Calculated properties

r2SCAN meta-GGA predicts that Eu3Ge4Ir4 in I-43m has a volume of the unit cell of 447.3 Å³ and a number of atoms in the cell of 22.
HSE06 hybrid DFT gives In2S in P21/m a volume of the unit cell of 149.5 Å³, a number of formula units Z of 2 and a volume per atom of 24.92 Å³.
r²SCAN+D3(BJ) predicts that Mo2ReS8W in Cm has a volume of the unit cell (Z = 2) of 429.3 Å³.
MACE-MPA-0+D3(BJ) (machine-learned potential) gives InTe in R3m a volume of the unit cell (hexagonal axes) of 422.7 Å³ and a number of atoms in the cell of 12.
r2SCAN meta-GGA gives CoFeNiPt in P4mm a volume of the unit cell of 50.17 Å³ and a number of formula units Z of 1.
r2SCAN meta-GGA predicts that Mo5Nb3 in Im-3m has a volume of the unit cell (16 atoms) of 262.7 Å³.
GGA-PBEsol predicts that GaNbO4 in P-1 (remark: doubtful: it relaxed to a cell whose proportions differ from the given one's by over 8%) has a volume of the unit cell (Z = 2) of 149.4 Å³.
GGA-PBEsol gives InSnTa6 in Pm-3 a volume of the unit cell of 145.9 Å³ and a number of formula units Z of 1.
HSE06 hybrid DFT gives Be3Se4Zn in Amm2 a volume of the unit cell (16 atoms) of 296.6 Å³ and a volume per atom of 18.54 Å³.
GGA-PBEsol gives F6LiMnV in P42nm a volume of the unit cell of 206.1 Å³ and a number of formula units Z of 2.
MACE-MPA-0 (machine-learned potential) predicts that L12 Cu3Fe (remark: not the ground state) has a volume of the unit cell (4 atoms) of 48.87 Å³ and a volume per atom of 12.22 Å³.
PET-MAD-S 1.6+D3(BJ) (machine-learned potential) gives STeW in C2/m a volume of the unit cell (24 atoms) of 525.0 Å³.